Compound & Symmetry & Case & Method & Result \\
\hline
Ge$_{5}$Si$_{3}$C$_{6}$ & Cm & -1% equibiaxial strain in (001) & r²SCAN & density of states within about 0.4 eV of the Fermi level 0.099 states/eV per atom; energy relative to the unstrained cell 2.406 meV/atom; mean in-plane stress, positive in tension -2.995 GPa \\
Sr$_{2}$SnSe$_{3}$F$_{2}$ & Pnma & evaluated at temperature T = 300 K & r²SCAN & lattice thermal conductivity 0.99 W/(m K); isotopically pure lattice thermal conductivity 1.0 W/(m K); lattice thermal conductivity in 100 nm grains 0.83 W/(m K); lattice thermal diffusivity 0.58 mm²/s; isochoric heat capacity 1.71 MJ/(m³ K); heat capacity weighted anharmonic linewidth percent of frequency 4.6 \\
anorpiment (As$_{2}$S$_{3}$) & P-1 & substitutional Mg impurity at the As site, on the 2i (0.06, 0.14, 0.33) site & r2SCAN+rVV10 with HSE06 band edges & transition level above valence band (+1/-1) 0.97 eV; transition level below conduction band (+1/-1) 1.66 eV \\
Rb$_{2}$Th$_{2}$S$_{5}$ & Cmce & evaluated at temperature T = 300 K & r2SCAN+rVV10 & lattice thermal conductivity 1.7 W/(m K); isotopically pure lattice thermal conductivity 1.7 W/(m K); lattice thermal conductivity in 100 nm grains 1.2 W/(m K); lattice thermal diffusivity 1.2 mm²/s; isochoric heat capacity 1.42 MJ/(m³ K); heat capacity weighted anharmonic linewidth percent of frequency 3.5 \\
(11-20)-oriented RuAgCu$_{2}$ surface & P3m1 & t$_{film}$ = 8.0 Å & HSE06 & density of states within about 0.2 eV of the Fermi level 0.340 states/eV per atom; spin polarisation near the Fermi level -16.38 % \\
YCu$_{2}$Zn$_{3}$ & P6/mmm & - & HISS & density of states within about 0.2 eV of the Fermi level 0.360 states/eV per atom \\
(101)-oriented HfMoGe surface & Pnma & - & r2SCAN+rVV10 & surface energy 2.52 J/m² \\
Sr$_{6}$SeS$_{5}$ & C2/m & substitutional N impurity at the S site, 4h site at (0, 0.17, 0.5) & r2SCAN+rVV10 with HSE06 band edges & transition level above valence band (0/-1) 1.70 eV; transition level below conduction band (0/-1) 1.65 eV \\
AgCuIn$_{2}$Se$_{4}$ & I-42m & - & r²SCAN & volume 26.2 Å³ per atom \\
ScNiIrSn & F-43m & - & r²SCAN & absorption of a small sphere in water (400 to 700 nm) 14 μm²/μm³; absorption of a small sphere in water (700 to 1350 nm) 7.8 μm²/μm³ \\
In$_{2}$NbO$_{5}$ & P6$_{3}$/mmc & - & r²SCAN & formation energy -1.98 eV per atom \\
U$_{2}$Co$_{3}$Si$_{5}$ & Ibam & - & r²SCAN & mean Bader charge (U) 1.52 e; mean Bader charge (Co) -0.77 e; mean Bader charge (Si) -0.15 e \\